| formula | space group | method | result |
|---|---|---|---|
| Y2MnTiO6 | P4/mmm, No. 123 | MACE-MPA-0 (machine-learned potential) | unit cell volume 118.6 Å³; number of atoms in the cell 10 |
| SrSnB12 | Fm-3m, No. 225 | r2SCAN | unit cell volume 589.1 Å³; number of formula units Z 4; volume per atom 10.52 Å³ |
| Hf2Zr3In3 | Immm, No. 71 | r2SCAN | unit cell volume (16 atoms) 353.1 Å³; volume per atom 22.07 Å³ |
| Rb2NaNbTe4 | I-42m, No. 121 | r²SCAN+rVV10 | unit cell volume (16 atoms) 600.6 Å³ |
| Ca2MgAl2Se6 | P1, No. 1 | HSE06 | unit cell volume (11 atoms) 330.4 Å³ |
| MgCdS2 | Pmc21, No. 26 | PBEsol | unit cell volume 189.0 Å³; number of formula units Z 2 |
| wurtzite MgSe | - | PBEsol+D3 | unit cell volume (Z = 2) 103.6 Å³ |
| Zr6Si2P | P-62m, No. 189 | PBEsol | unit cell volume 169.6 Å³; number of atoms in the cell 9; volume per atom 18.84 Å³ |